Simulation summary

Calculations on tetragonal Zr₄Zn₃In (P4/mmm) with r²SCAN yield a unit cell volume (8 atoms) of 154.1 Å³ and a volume per atom of 19.26 Å³. Calculations on orthorhombic silver arsenide (Ag₃As) (Pmmn) with MACE-MPA-0 (machine-learned potential) yield a unit cell volume (Z = 2) of 147.0 Å³. With r²SCAN, we obtain for monoclinic ordered Mg₀.₅Zn₂.₅Be₂S₅ (Cm) a unit cell volume of 706.0 Å³ and a number of atoms in the cell of 40. Calculations on tetragonal Nb₁₂MoW₃ (I4/mmm) with r²SCAN yield a unit cell volume of 554.3 Å³ and a number of formula units Z of 2. With r²SCAN, we obtain for trigonal LiNb₈B₃O₈ (P-3m1) a unit cell volume (20 atoms) of 258.2 Å³. With r²SCAN, we obtain for La2ZrAg (P4/mmm) a unit cell volume of 114.8 Å³ and a number of atoms in the cell of 4. Calculations on Pd2Au2Al (I4/mmm) with AM05 yield a unit cell volume of 152.7 Å³ and a number of atoms in the cell of 10. Calculations on hexagonal EuZnSi (P6₃/mmc) with PBEsol+U yield a unit cell volume (6 atoms) of 132.5 Å³. With vdW-DF3-opt2, we obtain for AgAuTe4 (P2/c) a unit cell volume of 334.9 Å³, a number of atoms in the cell of 12 and a volume per atom of 27.91 Å³. With r2SCAN+U, we obtain for monoclinic Rb₂CaNp₃O₁₂ (C2/m) a unit cell volume (36 atoms) of 681.1 Å³. With MS2, we obtain for hexagonal tantalum nitride (TaN) (P6₃mc) a unit cell volume of 51.33 Å³, a number of formula units Z of 2 and a volume per atom of 12.83 Å³. With LDA, we obtain for orthorhombic ScB₂N₃ (Fmm2) a unit cell volume (24 atoms) of 226.4 Å³.